{"formula": "MgIrPt2", "sg": "No. 123", "xc": "r²SCAN", "magnetic moment [μB per formula unit]": 0.00}
{"formula": "Fe2CrMoO8", "sg": "No. 12", "xc": "r²SCAN", "remark": "another spin order may be lower", "magnetic moment [μB per formula unit]": 8.00}
{"formula": "NdNi2GeSi", "sg": "No. 107", "xc": "r²SCAN", "remark": "4f moments left out", "magnetic moment [μB per formula unit]": 0.00}
{"formula": "Ba3H2I3F", "sg": "No. 129", "xc": "r2SCAN+rVV10", "magnetic moment [μB per formula unit]": 0.00}
{"formula": "C14 HfAl2", "sg": "P63/mmc", "xc": "r2SCAN+rVV10", "magnetic moment [μB per formula unit]": 0.00}
{"formula": "V8AlGe2", "sg": "No. 12", "xc": "r²SCAN", "magnetic moment [μB per formula unit]": 0.00}
{"formula": "FeZn7", "sg": "No. 225", "xc": "r²SCAN", "magnetic moment [μB per formula unit]": 2.5}
{"formula": "4H-strontium manganite", "xc": "PBEsol", "remark": "not the ground state", "magnetic moment [μB per formula unit]": 3.00}
{"formula": "Pb2(VO)3(SeO3)5", "sg": "Pnma", "xc": "r2SCAN+D4", "remark": "in its own antiferromagnetic order", "magnetic moment [μB per formula unit]": 0.00}
{"formula": "KCa4P2I3", "sg": "No. 166", "xc": "r²SCAN", "magnetic moment [μB per formula unit]": 0.00}
{"formula": "Cs2TlCrF6", "sg": "Fm-3m", "xc": "r²SCAN", "remark": "other calculations of this phase find no net moment", "magnetic moment [μB per formula unit]": 3.0}
{"formula": "Ni2Co5Cu", "sg": "Cmmm", "xc": "r²SCAN", "remark": "another spin order may be lower", "magnetic moment [μB per formula unit]": 10.53}